monoclinic C3Ga3Hf2Zr4 [C2/c] by r2SCAN meta-GGA -> volume of the conventional unit cell (48 atoms) 803.0 Å³
hcp Y [P63/mmc] by GGA-PBEsol -> volume of the conventional unit cell 62.50 Å³, number of atoms in the cell 2